At the HSE06 level, V_S in AgBi₂InS₅ in Cmc2₁, orthorhombic (position 4a, x/a = 0, y/b = 0.43, z/c = 0.93) shows a (+2/0) transition level above the valence band of 0.87 eV, a (+2/0) transition level below the conduction band of 1.00 eV, a (0/-2) transition level above the valence band of 1.45 eV and a (0/-2) transition level below the conduction band of 0.41 eV.

According to HSE06, Sn_Ta in melt-quenched amorphous Ta₂O₅ (mean across sites) (remark: this method failed its lab check; a learned potential made the glass) has an acceptor ionization energy (0/-1) of 1.09 eV, a (0/-1) acceptor level below the conduction band of 3.79 eV, a (-1/-2) double acceptor level above the valence band of 4.66 eV, a (-1/-2) double acceptor level below the conduction band of 0.22 eV, a (-2/-3) triple acceptor level above the valence band of 3.30 eV and a (-2/-3) triple acceptor level below the conduction band of 1.58 eV.

At the HSE06 level, the F_O-N_O associate in anatase TiO₂ (remark: F_O–N_O(+8) may not be converged; F_O–N_O(+6) has rearranged away from the named sites; F_O–N_O(+6) may not be converged) shows a (+8/+6) transition level above the valence band of 0.82 eV and a (+8/+6) transition level below the conduction band of 2.83 eV.

According to HSE06, O vacancy in cristobalite-type BAsO4 in I-4 has a (+2/0) transition level above the valence band of 2.23 eV and a (+2/0) transition level below the conduction band of 4.63 eV.

At the r2SCAN+rVV10 with HSE06 band edges level, Sᵢ in ZrSnS₃ in Pnma, orthorhombic (remark: further charges may be stable) shows a (0/-2) transition level above the valence band of 1.15 eV and a (0/-2) transition level below the conduction band of 0.38 eV.

According to HSE06, Mn_Zr in ordered Zr₀.₇₅Ti₀.₂₅O₂ in I4̄2m, tetragonal (4d position, fractional coordinates 0, 0.5, 0.25) has a (+2/+1) double donor level above the valence band of 0.30 eV, a (+2/+1) double donor level below the conduction band of 4.83 eV, a (+1/0) donor level above the valence band of 0.98 eV, a donor ionization energy (+1/0) of 4.15 eV, an acceptor ionization energy (0/-1) of 1.79 eV and a (0/-1) acceptor level below the conduction band of 3.34 eV.

At the HSE06 level, Nd_Zn in Zn₄P₆N₁₂S in I4̄3m, cubic (remark: 4f levels left out) shows a (-2/-3) triple acceptor level above the valence band of 5.52 eV and a (-2/-3) triple acceptor level below the conduction band of 0.31 eV.

According to HSE06, Zr on Li's site in ferroelectric LiTaO3 in R3c (remark: further charges may be stable) has a (+3/+1) transition level above the valence band of 4.81 eV and a (+3/+1) transition level below the conduction band of 0.60 eV.

According to r2SCAN with HSE06 band edges, Hᵢ in Bi₂Pt₂O₇ pyrochlore has a (+1/0) donor level above the valence band of 1.59 eV and a donor ionization energy (+1/0) of 0.50 eV.

According to HSE06, N_S in Sc₂S₃ in C2/m, monoclinic (4i position, fractional coordinates 0.26, 0, 0.76) has a (+1/-1) transition level above the valence band of 0.48 eV and a (+1/-1) transition level below the conduction band of 1.44 eV.

According to r2SCAN with HSE06 band edges, C_O in MgSeO₄ in Cmcm, orthorhombic (at (x, y, z) = (0.25, 0.47, 0.25), Wyckoff 8g) has a (+2/+1) double donor level above the valence band of 1.98 eV, a (+2/+1) double donor level below the conduction band of 3.36 eV, a (+1/0) donor level above the valence band of 4.96 eV and a donor ionization energy (+1/0) of 0.38 eV.

According to HSE06, As_Si in SiSe₂ in P2₁/c, monoclinic (4e Wyckoff site, (x, y, z) = (0.34, 0.15, 0.72)) has a (+1/0) donor level above the valence band of 1.11 eV, a donor ionization energy (+1/0) of 1.98 eV, an acceptor ionization energy (0/-1) of 1.65 eV and a (0/-1) acceptor level below the conduction band of 1.44 eV.